First-principles data

L10 TiIr / DFT-r2SCAN / electrons per atom (filled shells, Ti 3d) 2.8 / band centre from the Fermi level (filled shells, Ti 3d) -2.86 eV / electrons per atom (filled shells, Ir 5d) 8.0 / band centre from the Fermi level (filled shells, Ir 5d) -3.64 eV
CaCuN in P4₂/mmc, No. 131, missing calcium atom (V_Ca), in the growth limit that most favours this defect / r2SCAN with HSE06 band edges (remark: further charges may be stable) / formation energy with Fermi level at valence band top (charge -1) 5.35 eV / formation energy with Fermi level at valence band top (charge -2) 5.50 eV
Zr₄CuAu in P4/mmm, No. 123 / DFT-r2SCAN / field gradient Vzz (Cu) -3.69 ×10²¹ V/m² / field gradient's asymmetry (Cu) 0.00 / quadrupole coupling size (Cu) 19.6 MHz / highest NQR line (Cu) 9.81 MHz
NiHfCl₆ in P3̄1c, No. 163 / r2SCAN+U+rVV10 shifted to the HSE06 gap / onset of direct absorption at 1 per μm 4.60 eV / calculated onset above band gap 0.04 eV / onset of direct absorption at 10 per μm 4.85 eV / direct absorption at 589 nm 0.00 per μm / efficiency of an ideal solar cell 0.5 μm thick by direct absorption 0.0 %
La3As2Se in Immm / r2SCAN+rVV10 / field gradient Vzz (As) 0.85 ×10²¹ V/m² / field gradient's asymmetry (As) 0.81 / quadrupole coupling size (As) 6.41 MHz / highest NQR line (As) 3.54 MHz / field gradient Vzz (Se) -1.21 ×10²¹ V/m² / field gradient's asymmetry (Se) 0.98
La₂Ir₄Sn₃Sb in P4̄m2, No. 115 / DFT-r2SCAN / shear modulus 43.6 GPa / Young's modulus 118 GPa / Poisson ratio 0.36 / density 11.5 g/cm³ / hydrostatic bulk modulus 138 GPa / universal anisotropy index 0.04
ordered Mg₀.₂Zn₀.₈Se₀.₂Te₀.₈ in Imm2, No. 44 / DFT-r2SCAN / formation energy -0.69 eV/atom
Sr₂Ca₃Sb₄ in P2₁/c, No. 14 / r2SCAN+rVV10 / rms displacement along one axis at 0 K (Sr) 0.048 Å / rms displacement along one axis at 0 K (Ca) 0.055 Å / rms displacement along one axis at 0 K (Sb) 0.041 Å
Ag₅Au₄Zn₄ in I4/m, No. 87 / DFT-r2SCAN / plasma frequency 6.91 eV / rms Fermi velocity 10.9 ×10⁵ m/s / resistivity times mean free path 11.7 ×10⁻¹⁶ Ω m² / lowest plasma frequency 6.89 eV / highest plasma frequency 6.93 eV / resistivity times mean free path along best axis 11.6 ×10⁻¹⁶ Ω m²
BaGeN₂ in Cmce, No. 64 / DFT-HSE06 / electronic permittivity 5.04 / refractive index 2.25 / birefringence 0.085 / reflectance below the gap 0.147 / electronic polarisability 9.09 Å³ per formula unit
AgMnSe₂ in R3m, No. 160 / DFT-HSE06 / calculated band gap 0.00 eV
SrSiF₆ in Fm3̄m, No. 225 / DFT-r2SCAN / elastic constant (C11) 152 GPa / elastic constant (C12) 11.5 GPa / elastic constant (C44) 7.5 GPa
(111)-oriented ZrNbO₄F surface in Cc, No. 9 / DFT-r2SCAN / surface energy 0.78 J/m2
Rb₄Zr₆BCl₁₈ in C2/m, No. 12 / r2SCAN+rVV10 / net magnetic moment 0.03 μB/atom
HfTiMnRh in P4mm, No. 99 / DFT-r2SCAN / plasma frequency 2.66 eV / rms Fermi velocity 4.72 ×10⁵ m/s / resistivity times mean free path 34.7 ×10⁻¹⁶ Ω m² / lowest plasma frequency 2.24 eV / highest plasma frequency 2.85 eV / resistivity times mean free path along best axis 30.8 ×10⁻¹⁶ Ω m²
InGaS2 in Pmn21, -1.6% uniaxial strain along [010] / DFT-PBEsol (remark: doubtful: it relaxed to a cell whose proportions differ from the given one's by over 8%) / lowest optical phonon at the zone centre (negative if imaginary) 49.27 cm⁻¹ / mean lattice thermal conductivity at 300 K 5.173 W/(m K) / mean lattice thermal conductivity at 300 K with a single isotope of each element 5.208 W/(m K)
MoPd₃Cu₂ in P4/mmm, No. 123 / DFT-r2SCAN / field gradient Vzz (Mo) -0.01 ×10²¹ V/m² / field gradient Vzz (Cu) 0.24 ×10²¹ V/m² / field gradient's asymmetry (Cu) 0.00 / quadrupole coupling size (Cu) 1.27 MHz / highest NQR line (Cu) 0.636 MHz
AuBSe₂ in Pna2₁, No. 33 / DFT-HSE06 / volume 19.7 Å³/atom
crystalline Ta3Mo on amorphous HfO2 with 7 O/nm² between them / r2SCAN with HSE06 band edges (remark: a learned potential made the glass; doubtful) / hole barrier 4.112 eV
Y2Au3Si2 in C2/m / DFT-r2SCAN / permittivity at 633 nm (ε1) 6.2 / permittivity at 633 nm (ε2) 23
ZnBeTe2 in Pmn21, interstitial Te / r2SCAN+rVV10 with HSE06 band edges / zero phonon line (hole capture at charge -1) 2.00 eV / relaxation energy (hole capture at charge -1) 0.55 eV / emission peak if radiative (hole capture at charge -1) 1.46 eV / emission width at 300 K (hole capture at charge -1) 0.41 eV
Mg2Cd3Se5 in I-4m2 / mBEEF / calculated band gap 2.02 eV
Eu2MnSi2O7 in P-421m / r2SCAN+U (remark: without LO-TO splitting) / highest zone-center phonon frequency 1011 cm-1
Pt₃AuZn₈ in I4/mmm, No. 139 / DFT-r2SCAN / field gradient Vzz (Zn) 2.36 ×10²¹ V/m² / field gradient's asymmetry (Zn) 0.07 / quadrupole coupling size (Zn) 6.96 MHz / highest NQR line (Zn) 2.09 MHz